Calculated properties

* V4CrW (space group P2/m): LDA cell volume (6 atoms) 76.93 Å³